{"compound": "La3Mg4In4", "space_group": "Immm, No. 71", "method": "r²SCAN", "minimum Mg–In interatomic distance [angstrom]": 2.89, "minimum La–In interatomic distance [angstrom]": 3.40}
{"compound": "ZnMoO4", "space_group": "P-1, No. 2", "method": "r²SCAN", "minimum Mo–O interatomic distance [angstrom]": 1.73, "minimum Zn–O interatomic distance [angstrom]": 1.94}
{"compound": "Ca6CrN5", "space_group": "P63/mcm, No. 193", "method": "r²SCAN", "minimum Cr–N interatomic distance [angstrom]": 1.78, "minimum Ca–N interatomic distance [angstrom]": 2.40}
{"compound": "Zr3Ag2Al7", "space_group": "R-3m", "method": "r²SCAN", "shortest Al–Al distance [angstrom]": 2.60, "minimum Ag–Al interatomic distance [angstrom]": 2.65, "minimum Zr–Al interatomic distance [angstrom]": 3.05, "minimum Zr–Ag interatomic distance [angstrom]": 3.08}
{"compound": "C4H8ClN5", "space_group": "P-1", "method": "r²SCAN+rVV10", "minimum H–N interatomic distance [angstrom]": 1.02, "minimum C–H interatomic distance [angstrom]": 1.09, "minimum C–N interatomic distance [angstrom]": 1.31, "minimum H–Cl interatomic distance [angstrom]": 2.08}
{"compound": "ScCoAs", "space_group": "Pnma, No. 62", "method": "r²SCAN", "minimum Co–As interatomic distance [angstrom]": 2.38, "minimum Sc–As interatomic distance [angstrom]": 2.75}
{"compound": "VRh2Zn", "space_group": "P4/mmm, No. 123", "method": "r²SCAN", "minimum Rh–Zn interatomic distance [angstrom]": 2.60, "minimum V–Rh interatomic distance [angstrom]": 2.60}
{"compound": "NaNS2O4F2", "space_group": "P21/c, No. 14", "method": "r²SCAN", "minimum S–O interatomic distance [angstrom]": 1.42, "minimum N–S interatomic distance [angstrom]": 1.57, "minimum S–F interatomic distance [angstrom]": 1.57, "minimum Na–O interatomic distance [angstrom]": 2.29}
{"compound": "PtSbS", "space_group": "Pca21, No. 29", "method": "r²SCAN", "minimum Pt–S interatomic distance [angstrom]": 2.42, "minimum Sb–S interatomic distance [angstrom]": 2.48}
{"compound": "ScOF", "space_group": "Pnma, No. 62", "method": "r²SCAN", "minimum Sc–O interatomic distance [angstrom]": 2.10, "minimum Sc–F interatomic distance [angstrom]": 2.14}
{"compound": "CmIr2P2", "space_group": "P4/nmm, No. 129", "method": "r²SCAN", "minimum Ir–P interatomic distance [angstrom]": 2.34, "Cm–P nearest-neighbor distance [angstrom]": 3.10}
{"compound": "K2Cu2ThTe4", "space_group": "C2/m, No. 12", "method": "r²SCAN+rVV10", "minimum Cu–Te interatomic distance [angstrom]": 2.64, "minimum Th–Te interatomic distance [angstrom]": 3.11, "minimum K–Te interatomic distance [angstrom]": 3.47}
{"compound": "Ba2PdRhO6", "space_group": "C2/m", "method": "r²SCAN", "minimum Rh–O interatomic distance [angstrom]": 1.97, "minimum Pd–O interatomic distance [angstrom]": 2.02, "minimum Ba–O interatomic distance [angstrom]": 2.62}
{"compound": "C7H16N8O4S2", "space_group": "C2, No. 5", "method": "r²SCAN+rVV10", "minimum H–N interatomic distance [angstrom]": 1.01, "minimum C–H interatomic distance [angstrom]": 1.09, "minimum C–O interatomic distance [angstrom]": 1.25, "minimum C–N interatomic distance [angstrom]": 1.31, "minimum C–S interatomic distance [angstrom]": 1.68}
{"compound": "Hf6FeCo5", "space_group": "Immm, No. 71", "method": "r²SCAN", "minimum Hf–Co interatomic distance [angstrom]": 2.73, "minimum Hf–Fe interatomic distance [angstrom]": 2.73}
{"compound": "RbLuMgTe3", "space_group": "P21/m, No. 11", "method": "r²SCAN+rVV10", "minimum Mg–Te interatomic distance [angstrom]": 2.71, "minimum Lu–Te interatomic distance [angstrom]": 2.97, "minimum Rb–Te interatomic distance [angstrom]": 3.62}
{"compound": "LuF3", "space_group": "Pm-3m, No. 221", "method": "r²SCAN", "minimum Lu–F interatomic distance [angstrom]": 2.13}
{"compound": "Ba2SeS", "space_group": "Pmmn", "method": "r²SCAN+rVV10", "minimum Ba–S interatomic distance [angstrom]": 3.19, "minimum Ba–Se interatomic distance [angstrom]": 3.25}
{"compound": "Y4MgAg2Zn", "space_group": "R-3m, No. 166", "method": "r²SCAN", "minimum Y–Zn interatomic distance [angstrom]": 3.01, "minimum Y–Ag interatomic distance [angstrom]": 3.07, "minimum Y–Mg interatomic distance [angstrom]": 3.22}
{"compound": "MoCo2", "space_group": "Cmcm, No. 63", "method": "r²SCAN", "shortest Co–Co distance [angstrom]": 2.52, "minimum Mo–Co interatomic distance [angstrom]": 2.57}
{"compound": "LaEuAl2O6", "space_group": "Imm2, No. 44", "method": "r²SCAN", "minimum Al–O interatomic distance [angstrom]": 1.89, "minimum Eu–O interatomic distance [angstrom]": 2.38, "minimum La–O interatomic distance [angstrom]": 2.42}
{"compound": "Ni6BP2", "space_group": "P-62m, No. 189", "method": "r²SCAN", "minimum Ni–B interatomic distance [angstrom]": 2.13, "minimum Ni–P interatomic distance [angstrom]": 2.20}
{"compound": "Ba5Ir2", "space_group": "C2/c, No. 15", "method": "r²SCAN", "minimum Ba–Ir interatomic distance [angstrom]": 3.01}
{"compound": "Ca2Mg3Au2In", "space_group": "Cm, No. 8", "method": "r²SCAN", "minimum Mg–Au interatomic distance [angstrom]": 2.76, "minimum Au–In interatomic distance [angstrom]": 2.90, "minimum Ca–Au interatomic distance [angstrom]": 3.02}
{"compound": "Mg5Pd6Cu", "space_group": "Immm, No. 71", "method": "r²SCAN", "minimum Pd–Cu interatomic distance [angstrom]": 2.67, "minimum Mg–Pd interatomic distance [angstrom]": 2.68}
{"compound": "ordered Hg0.5Cd0.5Se", "space_group": "I-42d, No. 122", "method": "r²SCAN+rVV10", "minimum Cd–Se interatomic distance [angstrom]": 2.64, "minimum Hg–Se interatomic distance [angstrom]": 2.66}
{"compound": "AlSnO3", "space_group": "P-31m, No. 162", "method": "r²SCAN", "minimum Al–O interatomic distance [angstrom]": 1.90, "minimum Sn–O interatomic distance [angstrom]": 1.97}
{"compound": "MgGa2S4", "space_group": "C2/c, No. 15", "method": "r²SCAN", "minimum Ga–S interatomic distance [angstrom]": 2.19, "minimum Mg–S interatomic distance [angstrom]": 2.52}
{"compound": "HfTiCu4Al2", "space_group": "P4/mmm, No. 123", "method": "r²SCAN", "minimum Cu–Al interatomic distance [angstrom]": 2.59, "minimum Ti–Cu interatomic distance [angstrom]": 2.59, "minimum Hf–Cu interatomic distance [angstrom]": 2.67}
{"compound": "Cu2MgSbSe4", "space_group": "I-42m", "method": "r²SCAN+rVV10", "minimum Cu–Se interatomic distance [angstrom]": 2.41, "minimum Mg–Se interatomic distance [angstrom]": 2.57, "minimum Sb–Se interatomic distance [angstrom]": 2.69}
{"compound": "Y5Zr", "space_group": "Cmmm", "method": "r²SCAN", "shortest Y–Y distance [angstrom]": 3.44, "minimum Y–Zr interatomic distance [angstrom]": 3.44}
{"compound": "Bi2MgSnO6", "space_group": "P21/c, No. 14", "method": "r²SCAN", "minimum Sn–O interatomic distance [angstrom]": 2.07, "minimum Mg–O interatomic distance [angstrom]": 2.10, "minimum Bi–O interatomic distance [angstrom]": 2.24}